At the HSE06 level, Zn4LiAu2 (space group R-3m) (remark: doubtful: it includes the strain energy of another functional's geometry) shows a formation energy per atom of -0.29 eV per atom.

According to PET-OMat-S (machine-learned potential), RhZrHf4 (space group P4/mmm) has a C44 of 58.65 GPa, a νH of 0.319, a longitudinal sound speed in the polycrystalline material of 3.714 km s⁻¹, an isotropic aggregate VS of 1.913 km s⁻¹ and a θD from elastic constants of 231.9 K.